DFT results

According to r2SCAN, F5Mn2NiO2 in P-1, no. 2 (remark: another spin order may be lower) has a magnetic moment of 9.0 μB/formula unit.

According to PBE, AuCoNdSi3 in P-6m2, no. 187 (remark: not the ground state) has a magnetic moment of 3.41 μB/formula unit.

According to TM, FeRu3 in I4/mmm, no. 139 (remark: not the ground state) has a magnetic moment of 1.54 μB/formula unit.

According to r2SCAN, Co2Ni3 in Fdd2 has a magnetic moment of 5.96 μB/formula unit.

According to r2SCAN+rVV10, Rb3Mg3H2F7 in Pmmm has a magnetic moment of 0.00 μB/formula unit.

According to r2SCAN, YMn4B4 in P2/c has a magnetic moment of 0.00 μB/formula unit.

At the optB86b-vdW level, CuF5Hg in C2/m, no. 12 (remark: other calculations of this phase find no net moment) shows a magnetic moment of 1.02 μB/formula unit.

According to HISS, Al3F18GdLa2 in Immm, no. 71 (remark: another spin order may be lower) has a magnetic moment of 7.00 μB/formula unit.

At the r2SCAN level, Au7Cr3 in C2/m, no. 12 (remark: not the ground state) shows a magnetic moment of 12.96 μB/formula unit.

According to LAK, BaV6O11 in P63/mmc has a magnetic moment of 10.00 μB/formula unit.

At the r2SCAN+rVV10 level, SrGa2BiAs in R-3m shows a magnetic moment of 0.00 μB/formula unit.

At the r2SCAN+U+rVV10 level, CoO7Ta2 in C2/m, no. 12 shows a magnetic moment of 0.00 μB/formula unit.

At the r2SCAN level, FHfN in P21/c, no. 14 shows a magnetic moment of 0.00 μB/formula unit.

According to r2SCAN, AcPdPtO6 in P-31c has a magnetic moment of 0.93 μB/formula unit.

At the r2SCAN level, Sc3Y2 in R-3m, no. 166 shows a magnetic moment of 2.93 μB/formula unit.

According to r2SCAN+rVV10, Al4Sb2SnTe in I-42m, no. 121 has a magnetic moment of 0.00 μB/formula unit.